{"formula": "MgPdF6", "sg": "R-3", "xc": "r2SCAN meta-GGA", "theoretical density [g/cc]": 4.24, "ΔE vs. competing phases [meV atom⁻¹]": -69, "atomisation energy per atom [eV atom⁻¹]": 3.74, "measured": "density = 4.21 g/cm³ (LiSbF6 type, X-ray)"}
{"formula": "KTmS2 (potassium thulium sulfide)", "sg": "R-3m", "xc": "r2SCAN+rVV10", "theoretical density [g/cc]": 4.59, "ΔE vs. competing phases [meV atom⁻¹]": -223}
{"formula": "LiYMgN2 (lithium yttrium magnesium nitride)", "sg": "P3m1", "xc": "r2SCAN meta-GGA", "theoretical density [g/cc]": 4.10, "ΔE vs. competing phases [meV atom⁻¹]": 29, "atomisation energy per atom [eV atom⁻¹]": 4.62}
{"formula": "TiGeO4", "sg": "Cmmm", "xc": "r2SCAN+rVV10", "theoretical density [g/cc]": 5.20, "ΔE vs. competing phases [meV atom⁻¹]": 13, "atomisation energy per atom [eV atom⁻¹]": 6.02}
{"formula": "melt-quenched amorphous Al–Ta–Hf–O (15.5 at.% Al, 12.8 at.% Ta, 5.4 at.% Hf and 66.2 at.% O)", "xc": "r2SCAN+rVV10", "remark": "a learned potential made the glass", "mass per unit volume [g/cc]": 6.47}
{"formula": "Gd2(CN2)NBr", "sg": "Cmmm", "xc": "r2SCAN meta-GGA", "theoretical density [g/cc]": 6.41, "ΔE vs. competing phases [meV atom⁻¹]": -54, "atomisation energy per atom [eV atom⁻¹]": 5.94}
{"formula": "Ca6Ga2NF", "sg": "Fm-3m", "xc": "r2SCAN meta-GGA", "theoretical density [g/cc]": 3.01}
{"formula": "GeS3", "sg": "C2/m", "xc": "r2SCAN+rVV10", "theoretical density [g/cc]": 2.72, "ΔE vs. competing phases [meV atom⁻¹]": 30, "atomisation energy per atom [eV atom⁻¹]": 3.59, "measured": "GeS3 (amorphous): density = 2.5 g/cm³"}
{"formula": "Cu3AlAs2 (copper aluminum arsenide)", "sg": "Pmm2", "xc": "r2SCAN+rVV10", "theoretical density [g/cc]": 6.24, "ΔE vs. competing phases [meV atom⁻¹]": 41, "atomisation energy per atom [eV atom⁻¹]": 3.87, "D(E_F) [per eV per atom]": 0.22}
{"formula": "Na3Ni2Al3Si14 (sodium nickel aluminum silicide)", "sg": "R-3m", "xc": "HSE06 hybrid DFT", "theoretical density [g/cc]": 2.61, "ΔE vs. competing phases [meV atom⁻¹]": 111}
{"formula": "Li2Ga2O3Te", "sg": "C2", "xc": "DFT (PBEsol)", "theoretical density [g/cc]": 3.987, "⟨d_NN⟩ [Å]": 1.953, "length of lattice vector a [Å]": 8.861, "b-axis length [Å]": 5.188, "c [Å]": 6.674, "∠(a, c) of the conventional cell [degrees]": 116.7}
{"formula": "CdIn2S4", "sg": "Fd-3m", "xc": "r2SCAN meta-GGA", "theoretical density [g/cc]": 4.80, "ΔE vs. competing phases [meV atom⁻¹]": -35, "atomisation energy per atom [eV atom⁻¹]": 3.34, "measured": "density = 5 g/cm³"}
{"formula": "intermetallic VGa3Sn", "sg": "R-3m", "xc": "r2SCAN meta-GGA", "theoretical density [g/cc]": 6.28, "ΔE vs. competing phases [meV atom⁻¹]": 74, "atomisation energy per atom [eV atom⁻¹]": 3.43, "D(E_F) [per eV per atom]": 0.15}
{"formula": "half-Heusler TaIrGe", "xc": "r2SCAN+rVV10", "theoretical density [g/cc]": 13.93, "ΔE vs. competing phases [meV atom⁻¹]": -156, "atomisation energy per atom [eV atom⁻¹]": 7.35}
{"formula": "Co2Sb2O5", "sg": "Pmn2_1", "xc": "r2SCAN+U+rVV10", "theoretical density [g/cc]": 5.89, "ΔE vs. competing phases [meV atom⁻¹]": 126}
{"formula": "Y3FeNi", "sg": "C2/m", "xc": "r2SCAN meta-GGA", "theoretical density [g/cc]": 5.39, "atomisation energy per atom [eV atom⁻¹]": 4.39, "D(E_F) [per eV per atom]": 0.708}
{"formula": "melt-quenched amorphous Si–Ca–O–N (34.7 at.% Si, 2.2 at.% Ca, 46.1 at.% O and 17 at.% N)", "xc": "r2SCAN+rVV10", "remark": "a learned potential made the glass; the cells have voids", "mass per unit volume [g/cc]": 2.43}
{"formula": "Hf4N3 (hafnium nitride)", "sg": "R3m", "xc": "r2SCAN meta-GGA", "theoretical density [g/cc]": 13.55, "ΔE vs. competing phases [meV atom⁻¹]": 53, "atomisation energy per atom [eV atom⁻¹]": 7.33, "D(E_F) [per eV per atom]": 0.38}
{"formula": "Pt2IrO6 (platinum iridium oxide)", "sg": "P2/m", "xc": "r2SCAN meta-GGA", "theoretical density [g/cc]": 11.72, "ΔE vs. competing phases [meV atom⁻¹]": 3, "atomisation energy per atom [eV atom⁻¹]": 4.68, "D(E_F) [per eV per atom]": 0.19}
{"formula": "a-MoZrCo (atomic ratio Mo:Zr:Co = 52:36:12)", "xc": "r2SCAN meta-GGA", "remark": "a learned potential made the glass", "density (d) [g/cc]": 8.386, "mean coordination number": 12.677, "average distance between bonded atoms [Å]": 2.966, "formation energy [eV atom⁻¹]": 0.148}
{"formula": "CeRh3B", "sg": "Pm-3m", "xc": "r2SCAN meta-GGA", "theoretical density [g/cc]": 10.24, "ΔE vs. competing phases [meV atom⁻¹]": -1, "atomisation energy per atom [eV atom⁻¹]": 6.09}
{"formula": "intermetallic La3Cu2Sn7", "sg": "Cmmm", "xc": "r2SCAN meta-GGA", "theoretical density [g/cc]": 7.44}
{"formula": "Ca3YO4 (calcium yttrium oxide)", "sg": "P4/mmm", "xc": "r2SCAN meta-GGA", "theoretical density [g/cc]": 4.13, "ΔE vs. competing phases [meV atom⁻¹]": 66, "atomisation energy per atom [eV atom⁻¹]": 5.87, "D(E_F) [per eV per atom]": 0.15}
{"formula": "a-TiAl", "xc": "r2SCAN meta-GGA", "remark": "a learned potential made the glass; some cells are partly ordered", "mass per unit volume [g/cc]": 3.75}
{"formula": "AgGeP", "sg": "R3m", "xc": "r2SCAN meta-GGA", "theoretical density [g/cc]": 6.017, "⟨d_NN⟩ [Å]": 2.548, "length of lattice vector a [Å]": 3.538, "c [Å]": 16.15, "average distance from the Ag site to its 14 nearest neighbors [Å]": 3.238}
{"formula": "D03 Fe3Co", "xc": "r2SCAN meta-GGA", "theoretical density [g/cc]": 8.22, "ΔE vs. competing phases [meV atom⁻¹]": 17, "atomisation energy per atom [eV atom⁻¹]": 4.79, "D(E_F) [per eV per atom]": 0.32}
{"formula": "La3N2S", "sg": "P-3m1", "xc": "r2SCAN meta-GGA", "theoretical density [g/cc]": 6.37, "ΔE vs. competing phases [meV atom⁻¹]": -3, "atomisation energy per atom [eV atom⁻¹]": 5.91, "D(E_F) [per eV per atom]": 0.22}
{"formula": "Tl2MgO4 (thallium magnesium oxide)", "sg": "P4_122", "xc": "r2SCAN meta-GGA", "theoretical density [g/cc]": 8.64, "ΔE vs. competing phases [meV atom⁻¹]": 19, "atomisation energy per atom [eV atom⁻¹]": 3.85}
{"formula": "intermetallic LaPd3Pt2", "sg": "Cmmm", "xc": "r2SCAN meta-GGA", "theoretical density [g/cc]": 12.70, "ΔE vs. competing phases [meV atom⁻¹]": -3, "atomisation energy per atom [eV atom⁻¹]": 5.32, "D(E_F) [per eV per atom]": 0.77}
{"formula": "BiInO2S", "sg": "P4mm", "xc": "r2SCAN meta-GGA", "theoretical density [g/cc]": 7.002, "⟨d_NN⟩ [Å]": 2.247, "length of lattice vector a [Å]": 3.927, "c [Å]": 5.963, "average distance from the In site to its 5 nearest neighbors [Å]": 2.207}
{"formula": "TbZr2Te4", "sg": "C2/m", "xc": "r2SCAN meta-GGA", "theoretical density [g/cc]": 6.76, "ΔE vs. competing phases [meV atom⁻¹]": 54, "D(E_F) [per eV per atom]": 0.38}
{"formula": "Sc2SbTe5", "sg": "P2/m", "xc": "r2SCAN+rVV10", "theoretical density [g/cc]": 5.66, "ΔE vs. competing phases [meV atom⁻¹]": 19, "atomisation energy per atom [eV atom⁻¹]": 3.89}